First-principles data

According to DFT (r2SCAN), ThPa8Co6 (R-3, no. 148) has a total spin moment of 0.00 μB per formula unit. At the rVV10 level, MnPd3Ni4 (I4/mmm) (remark: another spin order may be lower) shows a net magnetic moment of 7.07 μB/formula unit. At the DFT (r2SCAN) level, Li47TcO23N (Pm) (remark: the magnetic order is undecided) shows a magnetic moment per formula unit of 1.00 μB. According to DFT (r2SCAN), Cd2PCl2 (P21/c) has a total magnetic moment of 0.00 μB per formula unit. According to r2SCAN+rVV10, Sc2NiAs (P21/m, no. 11) (remark: the magnetic order is undecided) has a net moment per formula unit of 0.00 μB. At the hybrid DFT (HSE06) level, Mg2GdPt9 (R-3m, no. 166) (remark: another spin order may be lower) shows a total magnetic moment per formula unit of 7.03 μB. According to hybrid DFT (HSE06), Sc2TeSe2 (Fddd, no. 70) has a magnetic moment of 0.00 μB per formula unit. At the DFT (r2SCAN) level, VRhPdAu (P4mm) shows a magnetic moment of 0.00 μB/formula unit.